Simulation summary

Calculations on PdTe2Se2 (C2/m) with r²SCAN+rVV10 yield a density of electronic states at εF of 0.37 per eV per atom.
With r²SCAN+rVV10, we obtain for amorphous Si78Zr22 oxynitride with 55% N (remark: a learned potential made the glass; this method failed its lab check; its conductivities tend to be low) a vibrational thermal conductivity at 100 K in the Allen–Feldman model of 0.389 W/(m·K), a vibrational thermal conductivity at 150 K in the Allen–Feldman model of 0.580 W/(m·K), a vibrational thermal conductivity at 200 K in the Allen–Feldman model of 0.724 W/(m·K), a vibrational thermal conductivity at 250 K in the Allen–Feldman model of 0.834 W/(m·K), a vibrational thermal conductivity at 400 K in the Allen–Feldman model of 1.03 W/(m·K) and a vibrational thermal conductivity at 500 K in the Allen–Feldman model of 1.10 W/(m·K).